Computed values

At the r²SCAN level, Sr$_6$Ag$_3$Fe$_5$O$_{10}$Se$_4$ [C222, no. 21] shows a per-atom electron population of the occupied Se(4p) states of 5.1 and a centre of gravity of the occupied Se 4p states with respect to the Fermi energy of -3.85 eV.
According to r²SCAN, Nb4MoRu [P4/mmm] has a per-atom electron population of the occupied Nb(4d) states of 4.1, a centre of gravity of the occupied Nb 4d states with respect to the Fermi energy of -2.32 eV, a per-atom electron population of the occupied Mo(4d) states of 5.3, a centre of gravity of the occupied Mo 4d states with respect to the Fermi energy of -2.13 eV, a per-atom electron population of the occupied Ru(4d) states of 7.2 and a centre of gravity of the occupied Ru 4d states with respect to the Fermi energy of -3.17 eV.
According to r²SCAN, YPd$_4$In [F-43m, no. 216] has a per-atom electron population of the occupied Y(4d) states of 2.0, a centre of gravity of the occupied Y 4d states with respect to the Fermi energy of -2.85 eV, a per-atom electron population of the occupied Pd(4d) states of 9.3, a centre of gravity of the occupied Pd 4d states with respect to the Fermi energy of -3.06 eV, a per-atom electron population of the occupied In(5s) states of 1.2 and a centre of gravity of the occupied In 5s states with respect to the Fermi energy of -5.75 eV.
According to r²SCAN, La$_2$Y$_3$Ge$_4$ [P2$_1$/c, no. 14] has a per-atom electron population of the occupied Ge(4s) states of 1.4, a centre of gravity of the occupied Ge 4s states with respect to the Fermi energy of -7.98 eV, a per-atom electron population of the occupied Ge(4p) states of 3.1 and a centre of gravity of the occupied Ge 4p states with respect to the Fermi energy of -1.82 eV.
According to r²SCAN, Nb$_3$Mn$_8$Fe [P3m1, no. 156] has a per-atom electron population of the occupied Nb(4d) states of 4.4, a centre of gravity of the occupied Nb 4d states with respect to the Fermi energy of -2.09 eV, a per-atom electron population of the occupied Mn(3d) states of 5.7, a centre of gravity of the occupied Mn 3d states with respect to the Fermi energy of -2.67 eV, a per-atom electron population of the occupied Fe(3d) states of 6.5 and a centre of gravity of the occupied Fe 3d states with respect to the Fermi energy of -3.05 eV.
At the r²SCAN level, ScMgNiRh [F-43m, no. 216] shows a per-atom electron population of the occupied Sc(3d) states of 1.9, a centre of gravity of the occupied Sc 3d states with respect to the Fermi energy of -2.50 eV, a per-atom electron population of the occupied Ni(3d) states of 9.0, a centre of gravity of the occupied Ni 3d states with respect to the Fermi energy of -1.97 eV, a per-atom electron population of the occupied Rh(4d) states of 8.6 and a centre of gravity of the occupied Rh 4d states with respect to the Fermi energy of -2.70 eV.
According to r²SCAN, LiMg2Ir [Fm-3m] has a per-atom electron population of the occupied Ir(5d) states of 8.8 and a centre of gravity of the occupied Ir 5d states with respect to the Fermi energy of -2.00 eV.
At the r²SCAN level, YbY$_2$S$_4$ [I-42d, no. 122] shows a per-atom electron population of the occupied Yb(5d) states of 1.7, a per-atom electron population of the occupied Yb(4f) states of 13.8, an occupied Yb 4f band center relative to the valence band maximum of -0.09 eV, a per-atom electron population of the occupied Y(4d) states of 1.8, a per-atom electron population of the occupied S(3p) states of 4.7 and an occupied S 3p band center relative to the valence band maximum of -4.32 eV.
According to r²SCAN, ZrSi [Pnma, no. 62] has a per-atom electron population of the occupied Zr(4d) states of 3.3, a centre of gravity of the occupied Zr 4d states with respect to the Fermi energy of -2.39 eV, a per-atom electron population of the occupied Si(3p) states of 2.9 and a centre of gravity of the occupied Si 3p states with respect to the Fermi energy of -3.83 eV.
According to r²SCAN, Ba2RuIrO6 [R-3m] has a per-atom electron population of the occupied Ba(5p) states of 5.9, an occupied Ba 5p band center relative to the valence band maximum of -12.28 eV, a per-atom electron population of the occupied Ru(4d) states of 5.8, an occupied Ru 4d band center relative to the valence band maximum of -4.34 eV, a per-atom electron population of the occupied Ir(5d) states of 6.8 and an occupied Ir 5d band center relative to the valence band maximum of -3.53 eV.
At the r²SCAN level, Hf2BTe [R-3m] shows a per-atom electron population of the occupied Hf(5d) states of 2.9, a centre of gravity of the occupied Hf 5d states with respect to the Fermi energy of -2.87 eV, a per-atom electron population of the occupied B(2p) states of 2.7, a centre of gravity of the occupied B 2p states with respect to the Fermi energy of -2.23 eV, a per-atom electron population of the occupied Te(5s) states of 1.6 and a centre of gravity of the occupied Te 5s states with respect to the Fermi energy of -12.37 eV.
At the r²SCAN level, RbK5H6 [C2/m] shows a per-atom electron population of the occupied Rb(4p) states of 6.0, an occupied Rb 4p band center relative to the valence band maximum of -10.27 eV, a per-atom electron population of the occupied K(3p) states of 6.0, an occupied K 3p band center relative to the valence band maximum of -12.95 eV, a per-atom electron population of the occupied H(1s) states of 1.6 and an occupied H 1s band center relative to the valence band maximum of -0.34 eV.
According to r²SCAN+U, Na$_2$MnGeF$_6$ [R3, no. 146] has a per-atom electron population of the occupied Mn(3d) states of 5.1, an occupied Mn 3d band center relative to the valence band maximum of -2.35 eV, a per-atom electron population of the occupied Ge(4s) states of 1.8, an occupied Ge 4s band center relative to the valence band maximum of -5.10 eV, a per-atom electron population of the occupied Ge(4p) states of 0.8 and an occupied Ge 4p band center relative to the valence band maximum of -5.45 eV.
According to r²SCAN, Mg$_2$ZnGa$_3$ [Fmmm, no. 69] has a per-atom electron population of the occupied Zn(3d) states of 10, a centre of gravity of the occupied Zn 3d states with respect to the Fermi energy of -7.93 eV, a per-atom electron population of the occupied Ga(4s) states of 1.3, a centre of gravity of the occupied Ga 4s states with respect to the Fermi energy of -6.79 eV, a per-atom electron population of the occupied Ga(4p) states of 2.9 and a centre of gravity of the occupied Ga 4p states with respect to the Fermi energy of -3.57 eV.
At the r²SCAN level, Ba$_4$CaCu$_3$O$_9$ [Pm-3n, no. 223] shows a per-atom electron population of the occupied Ba(5p) states of 5.9, a centre of gravity of the occupied Ba 5p states with respect to the Fermi energy of -10.87 eV, a per-atom electron population of the occupied Cu(3d) states of 9.1, a centre of gravity of the occupied Cu 3d states with respect to the Fermi energy of -2.93 eV, a per-atom electron population of the occupied O(2p) states of 5.2 and a centre of gravity of the occupied O 2p states with respect to the Fermi energy of -1.98 eV.
At the r²SCAN+rVV10 level, YBiOSe$_2$ [P4/nmm, no. 129] shows a per-atom electron population of the occupied Y(4d) states of 1.3, an occupied Y 4d band center relative to the valence band maximum of -3.36 eV, a per-atom electron population of the occupied Bi(6s) states of 1.9, an occupied Bi 6s band center relative to the valence band maximum of -10.52 eV, a per-atom electron population of the occupied Bi(6p) states of 2.0 and an occupied Bi 6p band center relative to the valence band maximum of -3.48 eV.